Formula & Space group & Method & Remark & Result \\
\hline
Pd2PbGe & Pmn21, #31 & r2SCAN meta-GGA & - & unit cell volume 149.9 Å³; number of atoms in the cell 8; volume per atom 18.74 Å³ \\
Ru2Ni & P4/nmm, #129 & r2SCAN meta-GGA & - & unit cell volume (Z = 2) 75.76 Å³ \\
AgAuCu2Al8 & C222, #21 & DFT (PBE) & - & unit cell volume (24 atoms) 394.6 Å³ \\
AgCdGaTe3 & Cm, #8 & r2SCAN meta-GGA & - & unit cell volume 386.9 Å³; number of atoms in the cell 12 \\
PtSe2 & C2/m & BEEF-vdW & doubtful: it relaxed to a cell whose proportions differ from the given one's by over 8% & unit cell volume (12 atoms) 296.0 Å³ \\
NbBr5 & P-1, #2 & vdW-DF-cx & - & unit cell volume 367.6 Å³; number of atoms in the cell 12 \\
LuScCF2 & C2/m, #12 & r2SCAN meta-GGA & - & unit cell volume (20 atoms) 258.8 Å³; volume per atom 12.94 Å³ \\
Mg2Rh6C & Fm-3m, #225 & SCAN & - & unit cell volume (36 atoms) 477.8 Å³ \\